Calculated properties

r2SCAN meta-GGA run on Mg₂TiTa₃O₁₂ (space group Cmm2, orthorhombic) finished: unit cell volume (36 atoms) = 405.7 Å³
DFT (PBE) run on KNbSe3 (space group R3m) finished: volume of the unit cell (hexagonal axes, 15 atoms) = 421.6 Å³, volume per atom = 28.11 Å³